Simulation summary

NbSe2Cl2 (space group No. 2), holes; HSE06 with spin–orbit coupling; Seebeck coefficient at room temperature and a carrier concentration of 1e+18 cm⁻³ 648 uV/K; Seebeck coefficient at room temperature and a carrier concentration of 1e+19 cm⁻³ 450 uV/K; Seebeck coefficient at room temperature and a carrier concentration of 1e+20 cm⁻³ 254 uV/K; Seebeck coefficient at room temperature and a carrier concentration of 1e+21 cm⁻³ 83 uV/K
BiNbO4 (space group No. 15), holes; r2SCAN with spin–orbit coupling; Seebeck coefficient at room temperature and a carrier concentration of 1e+18 cm⁻³ 600 uV/K; Seebeck coefficient at room temperature and a carrier concentration of 1e+19 cm⁻³ 404 uV/K; Seebeck coefficient at room temperature and a carrier concentration of 1e+20 cm⁻³ 220 uV/K; Seebeck coefficient at room temperature and a carrier concentration of 1e+21 cm⁻³ 70 uV/K
Ba3Sr4O7 (space group No. 71), holes; r2SCAN with spin–orbit coupling; Seebeck coefficient at room temperature and a carrier concentration of 1e+18 cm⁻³ 616 uV/K; Seebeck coefficient at room temperature and a carrier concentration of 1e+19 cm⁻³ 419 uV/K; Seebeck coefficient at room temperature and a carrier concentration of 1e+20 cm⁻³ 232 uV/K; Seebeck coefficient at room temperature and a carrier concentration of 1e+21 cm⁻³ 125 uV/K
SrZr(PO4)2 (space group No. 2), negative charge carriers (e⁻); HSE06 with spin–orbit coupling (remark: The electrons are so heavy that they may hop rather than move in bands, which the calculation assumes); Seebeck coefficient at room temperature and a carrier concentration of 1e+18 cm⁻³ -721 uV/K; Seebeck coefficient at room temperature and a carrier concentration of 1e+19 cm⁻³ -523 uV/K; Seebeck coefficient at room temperature and a carrier concentration of 1e+20 cm⁻³ -325 uV/K; Seebeck coefficient at room temperature and a carrier concentration of 1e+21 cm⁻³ -138 uV/K
ZnAlON (space group Pca21), electrons; HSE06 with spin–orbit coupling; Seebeck coefficient at room temperature and a carrier concentration of 1e+18 cm⁻³ -345 uV/K; Seebeck coefficient at room temperature and a carrier concentration of 1e+19 cm⁻³ -161 uV/K; Seebeck coefficient at room temperature and a carrier concentration of 1e+20 cm⁻³ -45 uV/K